compound, symmetry, system, theory, result, observed
tetragonal Al1 B1 Hf1 Ti2, P4/mmm, -, PBEsol+DMFT, electronic heat capacity coefficient γ 7.940 mJ/(mol K²), -
orthorhombic Co2 Cu1 Pt2, Imm2, -, PBEsol+DMFT, electronic heat capacity coefficient γ 83.10 mJ/(mol K²), -
monoclinic Ca2 O8 Ti3, C2/m, -, "r2SCAN, harmonic, at constant volume", harmonic heat capacity at 298 K by r2SCAN 244 J/(mol K), -
cubic Co1 Rh1 Sn1 Ti1, F-43m, -, r²SCAN, energy above hull 4 meV/atom; cohesive energy 5.10 eV/atom; states at Fermi level 0.18 per eV per atom; unenhanced Sommerfeld coefficient 1.68 mJ/(mol K²); density 9.08 g/cm³; formation energy with spin-orbit coupling -0.572 eV/atom, -
CoSe5, P2/m, -, r²SCAN, energy above hull 100 meV/atom; cohesive energy 2.96 eV/atom; states at Fermi level 0.51 per eV per atom; unenhanced Sommerfeld coefficient 7.20 mJ/(mol K²); density 5.94 g/cm³, -
tetragonal Au1 Ba2 Co1 N1, P4/mmm, under 4.5 GPa pressure, PBEsol+DMFT, electronic heat capacity coefficient γ 10.055 mJ/(mol K²), -
orthorhombic La1 Se4 Sn2, Cmcm, -, r2SCAN+rVV10, energy above hull 96 meV/atom; cohesive energy 4.20 eV/atom; states at Fermi level 0.46 per eV per atom; unenhanced Sommerfeld coefficient 7.63 mJ/(mol K²); density 6.00 g/cm³; formation energy with spin-orbit coupling -1.056 eV/atom, -
cubic Rh3 V1, Pm-3m, under uniaxial strain of -0.75% in the [111] direction, PBEsol+DMFT, electronic heat capacity coefficient γ 6.400 mJ/(mol K²), -
NiGe4, P3121, -, PBEsol+DMFT, electronic heat capacity coefficient γ 3.130 mJ/(mol K²), -
trigonal Pd1 Ti1 Zn1, P-3m1, -, r²SCAN, energy above hull 30 meV/atom; cohesive energy 3.91 eV/atom; states at Fermi level 0.35 per eV per atom; unenhanced Sommerfeld coefficient 2.49 mJ/(mol K²); density 8.07 g/cm³, -
Ti2Co3Al2, R3m, -, PBEsol+DMFT, electronic heat capacity coefficient γ 40.957 mJ/(mol K²), -
WCr2, -, "(001) film, about 13 Å thick", PBEsol+DMFT, electronic heat capacity coefficient γ 22.476 mJ/(mol K²), -
tetragonal Ag1 Mg2 Pt1, P4/mmm, -, GGA-PBEsol, lowest optical phonon at the zone centre (negative if imaginary) 84.21 cm⁻¹; mean linear thermal expansion coefficient at 300 K 16.06 10⁻⁶/K; mean Grüneisen parameter at 300 K 1.898; heat capacity at constant pressure at 300 K 96.56 J/(mol K); entropy at 298.15 K 140.96 J/(mol K), -
CuMnCr4Se8, F-43m, -, r²SCAN, vibrational entropy (50 K) 42 J/(mol K); vibrational entropy (100 K) 148 J/(mol K); vibrational entropy (200 K) 332 J/(mol K); vibrational entropy (298 K) 459 J/(mol K); vibrational entropy (600 K) 694 J/(mol K); vibrational entropy (1000 K) 872 J/(mol K), -
Nb2GaC MAX phase, P63/mmc, -, "r2SCAN, quasi-harmonic to first order, at constant pressure, with the electrons' part, if any", heat capacity at constant pressure at 300 K by r2SCAN 84.8 J/(mol K), -
tetragonal Nb1 Tc2 Zr1, P4/mmm, -, r²SCAN, energy above hull 0.0 meV/atom; cohesive energy 6.59 eV/atom; states at Fermi level 0.69 per eV per atom; unenhanced Sommerfeld coefficient 6.56 mJ/(mol K²); density 9.40 g/cm³, -
Sr3ScTi2O9, P-3m1, -, r²SCAN, energy above hull 38 meV/atom; cohesive energy 6.28 eV/atom; states at Fermi level 0.28 per eV per atom; unenhanced Sommerfeld coefficient 10.1 mJ/(mol K²); density 4.83 g/cm³, -
monoclinic Sb2 Te3, C2/m, -, r2SCAN+rVV10, vibrational entropy (50 K) 53.5 J/(mol K); vibrational entropy (100 K) 117.0 J/(mol K); vibrational entropy (200 K) 196.0 J/(mol K); vibrational entropy (298 K) 244.0 J/(mol K); vibrational entropy (600 K) 330.5 J/(mol K); vibrational entropy (1000 K) 394.0 J/(mol K), Sb2 Te3 (R-3m): standard entropy 246.1 J/(mol K) (298 K)
cubic Mo1 Ti1 V2, F-43m, "(110) face, 4.3 Å thick film", PBEsol+DMFT, electronic heat capacity coefficient γ 24.592 mJ/(mol K²), -
trigonal Ni1 Pd2 Zn3, P-3m1, -, r²SCAN, energy above hull 44 meV/atom; cohesive energy 3.32 eV/atom; states at Fermi level 0.49 per eV per atom; unenhanced Sommerfeld coefficient 6.96 mJ/(mol K²); density 9.79 g/cm³, -
NiAs-type CoSb, -, -, PET-OMAD-S (machine-learned potential), lowest optical phonon at the zone centre (negative if imaginary) 156.5 cm⁻¹; mean linear thermal expansion coefficient at 300 K 9.287 10⁻⁶/K; thermal expansion coefficient across the c axis at 300 K 6.170 10⁻⁶/K; thermal expansion coefficient along the c axis at 300 K 15.52 10⁻⁶/K; mean Grüneisen parameter at 300 K 1.582; heat capacity at constant pressure at 300 K 47.64 J/(mol K), "linear thermal expansion coefficient 12.5 10⁻⁶/K (300 K), heat capacity 51.2 J/(mol K) (290 to 373 K, mean over 17-100 C)"
cubic Ga1 Pt1 Sr1, P213, -, r²SCAN, energy above hull 0.0 meV/atom; cohesive energy 4.36 eV/atom; states at Fermi level 0.42 per eV per atom; unenhanced Sommerfeld coefficient 2.97 mJ/(mol K²); density 7.77 g/cm³; formation energy with spin-orbit coupling -0.894 eV/atom, -
monoclinic F1 La6 P5, C2/m, -, r2SCAN+rVV10, energy above hull 6 meV/atom; cohesive energy 5.69 eV/atom; states at Fermi level 0.30 per eV per atom; unenhanced Sommerfeld coefficient 8.5 mJ/(mol K²); density 5.31 g/cm³, -
CuAg8In2, C2/m, -, r²SCAN, energy above hull 56 meV/atom; cohesive energy 2.86 eV/atom; states at Fermi level 0.27 per eV per atom; unenhanced Sommerfeld coefficient 7.0 mJ/(mol K²); density 9.88 g/cm³, -
tetragonal Ti1 W2, I4/mmm, -, PBEsol+DMFT, electronic heat capacity coefficient γ 7.635 mJ/(mol K²), -
triclinic Ag1 O6 W1 Zn2, P1, -, r²SCAN, isochoric heat capacity (50 K) 44 J/(mol K); isochoric heat capacity (100 K) 95 J/(mol K); isochoric heat capacity (200 K) 161 J/(mol K); isochoric heat capacity (298 K) 196 J/(mol K); isochoric heat capacity (600 K) 232 J/(mol K); isochoric heat capacity (1000 K) 243 J/(mol K), -
Ti6MnP2, P-62m, -, PBEsol+DMFT, electronic heat capacity coefficient γ 41.058 mJ/(mol K²), -
YAgSeS, Cmm2, -, r²SCAN, vibrational entropy (50 K) 24.8 J/(mol K); vibrational entropy (100 K) 62.8 J/(mol K); vibrational entropy (200 K) 119.6 J/(mol K); vibrational entropy (298 K) 156.4 J/(mol K); vibrational entropy (600 K) 224.4 J/(mol K); vibrational entropy (1000 K) 275.2 J/(mol K), -
tetragonal Ca5 Ge3, I4/mcm, -, "ab initio molecular dynamics (r2SCAN, at a learned potential's melting point)", "heat of fusion by ab initio dynamics 164.0 kJ/mol; change of volume on melting 9.9 %; volume of the crystal at the calculated melting point, by ab initio dynamics 29.67 Å³ per atom; density of the melt at the calculated melting point, by ab initio dynamics 2.66 g/cm³; mean diffusion coefficient of the melt's atoms at the calculated melting point, by ab initio dynamics 2.4 10⁻⁵ cm²/s; density of states at the Fermi level of the melt at the calculated melting point, by ab initio dynamics 0.44 per eV and atom", -
MoCr4Zn, F-43m, -, PBEsol+DMFT, electronic heat capacity coefficient γ 7.494 mJ/(mol K²), -
α-quartz SiO2, P3221, -, r²SCAN, isochoric heat capacity (50 K) 6.0 J/(mol K); isochoric heat capacity (100 K) 15.9 J/(mol K); isochoric heat capacity (200 K) 32.4 J/(mol K); isochoric heat capacity (298 K) 44.1 J/(mol K); isochoric heat capacity (600 K) 62.1 J/(mol K); isochoric heat capacity (1000 K) 69.6 J/(mol K), "heat capacity 43.8 J/(mol K) (α-quartz, single crystal, 298 K)"
FrMn2F6, Fd-3m, -, r2SCAN+U, energy above hull 0.0 meV/atom; states at Fermi level 0.18 per eV per atom; unenhanced Sommerfeld coefficient 3.78 mJ/(mol K²); density 4.95 g/cm³; formation energy with spin-orbit coupling -2.954 eV/atom, -